r²SCAN run on tetragonal Sr2Pt4ZnAl3 in No. 115 finished: E above hull = 1 meV/atom, atomisation energy per atom = 4.85 eV atom⁻¹, density of states at the Fermi level = 0.40 per eV per atom, γ_bare = 9.4 mJ/(mol K²), mass density = 9.30 g cm⁻³, E_form (SOC) = -0.967 eV atom⁻¹
r²SCAN run on hexagonal LaFe2Al9 in No. 191 finished: E above hull = 33 meV/atom, atomisation energy per atom = 4.09 eV atom⁻¹, density of states at the Fermi level = 0.32 per eV per atom, γ_bare = 9.1 mJ/(mol K²), mass density = 3.94 g cm⁻³
r²SCAN run on orthorhombic Hf2PdZn3 in No. 69 finished: E above hull = 54 meV/atom, atomisation energy per atom = 3.92 eV atom⁻¹, density of states at the Fermi level = 0.73 per eV per atom, γ_bare = 10.32 mJ/(mol K²), mass density = 11.02 g cm⁻³, E_form (SOC) = -0.380 eV atom⁻¹
PET-MAD, harmonic, at constant volume, on a structure that the potential relaxed and DFT didn't run on Nb3InBi in P4/nmm finished: harmonic heat capacity at 298 K by a learned potential = 120.0 J/(mol K)
PBEsol+DMFT at 600 K with a fixed double counting run on orthorhombic CoB in No. 62, double counting: fixed, bands: pbesol, kelvin: 600 finished: spectral weight on magnetic ions normalised to the total at the poorer edge of the DMFT energy gap, assigned 0 if there is no gap or a broad band sets it = 0.00 %, electronic heat capacity coefficient by DMFT = 0.630 mJ/(mol K²) [measured: CoB (Pnma): Sommerfeld coefficient 0.66 mJ/(mol K²)]
r2SCAN+rVV10, harmonic, at constant volume run on orthorhombic MgAl2Te4 in No. 38 finished: constant-volume heat capacity at 298 K (r2SCAN, harmonic approximation) = 162.4 J/(mol K)
r²SCAN run on tetragonal CoZn in No. 123 finished: E above hull = 71 meV/atom, atomisation energy per atom = 3.09 eV atom⁻¹, density of states at the Fermi level = 0.59 per eV per atom, γ_bare = 2.76 mJ/(mol K²), mass density = 8.56 g cm⁻³
r²SCAN run on orthorhombic CaFeOSe in No. 62 finished: constant-volume heat capacity (Cv, 50 K) = 23.6 J/(mol K), constant-volume heat capacity (Cv, 100 K) = 52.8 J/(mol K), constant-volume heat capacity (Cv, 200 K) = 78.0 J/(mol K), constant-volume heat capacity (Cv, 298 K) = 88.0 J/(mol K), constant-volume heat capacity (Cv, 600 K) = 96.4 J/(mol K), constant-volume heat capacity (Cv, 1000 K) = 98.4 J/(mol K)
r2SCAN+rVV10 run on ZnC4N2S4O8F12 in P21/c finished: constant-volume heat capacity (Cv, 50 K) = 127 J/(mol K), constant-volume heat capacity (Cv, 100 K) = 236 J/(mol K), constant-volume heat capacity (Cv, 200 K) = 381 J/(mol K), constant-volume heat capacity (Cv, 298 K) = 480 J/(mol K), constant-volume heat capacity (Cv, 600 K) = 645 J/(mol K), constant-volume heat capacity (Cv, 1000 K) = 719 J/(mol K)
r²SCAN run on tetragonal Al2CrS4 in No. 82 finished: constant-volume heat capacity (Cv, 50 K) = 32.9 J/(mol K), constant-volume heat capacity (Cv, 100 K) = 75.6 J/(mol K), constant-volume heat capacity (Cv, 200 K) = 127.4 J/(mol K), constant-volume heat capacity (Cv, 298 K) = 149.1 J/(mol K), constant-volume heat capacity (Cv, 600 K) = 167.3 J/(mol K), constant-volume heat capacity (Cv, 1000 K) = 172.2 J/(mol K)
PBEsol+DMFT run on TiPt2, (010) thin film, t ≈ 8 Å, outermost Pt atoms replaced with Ni finished: Sommerfeld parameter γ = 14.514 mJ/(mol K²)
r2SCAN+DMFT at 600 K with a fixed double counting run on MgTiNi in P4/nmm finished: spectral weight on magnetic ions normalised to the total at the poorer edge of the DMFT energy gap, assigned 0 if there is no gap or a broad band sets it = 0.00 %, electronic heat capacity coefficient by DMFT = 6.75 mJ/(mol K²)
PET-OMAD-S (machine-learned potential) run on trigonal GaAl5N6 in No. 157 finished: softest optical mode frequency at q = 0 (negative if unstable) = 194.8 1/cm, mean linear thermal expansivity at 300 K = 3.349 ×10⁻⁶ K⁻¹, heat-capacity-weighted average of the mode Grüneisen parameters at 300 K = 0.780, Cp (300 K) = 190.2 J/(mol K), standard entropy at 298.15 K = 136.6 J/(mol K)
r2SCAN+rVV10 run on tetragonal Ag2AlSnTe4 in No. 82 finished: E above hull = 96 meV/atom, atomisation energy per atom = 3.15 eV atom⁻¹, density of states at the Fermi level = 0.56 per eV per atom, γ_bare = 10.48 mJ/(mol K²), mass density = 5.50 g cm⁻³, E_form (SOC) = -0.200 eV atom⁻¹
r²SCAN run on layered perovskite NaLaTiO4 finished: S_vib(50 K) = 12.6 J/(mol K), S_vib(100 K) = 45.5 J/(mol K), S_vib(200 K) = 111.3 J/(mol K), S_vib(298 K) = 163.8 J/(mol K), S_vib(600 K) = 271.6 J/(mol K), S_vib(1000 K) = 357.0 J/(mol K)
PBEsol+DMFT run on trigonal CrV2MoN4 in No. 164, +2% (0001) biaxial strain, out-of-plane dimension fixed finished: Sommerfeld parameter γ = 12.488 mJ/(mol K²)